DFT results

r2SCAN+rVV10 run on SiAsSe (P21/c) finished: conventional cell volume (Z = 8) = 596.9 Å³